Calculated properties

Within DFT (r2SCAN), rhombohedral Al1 Na1 S2 (R-3m) is found to have a volume of the conventional unit cell (hexagonal axes, Z = 3) of 214.7 Å³.
Within r2SCANh, triclinic Ag8 Cd3 Ga8 Pb1 S32 Zn12 (P1) is found to have a volume of the conventional unit cell (64 atoms) of 1373 Å³ and a volume per atom of 21.45 Å³.
tetragonal La3 Pd2 (I4/mmm) was studied in DFT-PBEsol, where its cell volume (10 atoms) equals 253.4 Å³.
Within DFT (r2SCAN), Li2O (Pn-3m) is found to have a unit-cell volume of 71.28 Å³ and a number of atoms in the cell of 6.
Within GFN1-xTB (tight binding), InAl2As2P (Cm) is found to have a unit cell volume of 275.6 Å³, a number of formula units Z of 2 and a volume per atom of 22.96 Å³.
Within vdW-DF2, Ca3MgB16 (Pm) is found to have a unit cell volume (Z = 1) of 196.5 Å³ and a volume per atom of 9.824 Å³.
Within DFT (r2SCAN), orthorhombic C4 Fe1 Y3 (Immm) is found to have a unit-cell volume of 220.8 Å³ and a number of formula units Z of 2.
Within DFT (r2SCAN), KAs (Cmcm) is found to have a volume of the conventional unit cell of 254.3 Å³ and a number of formula units Z of 4.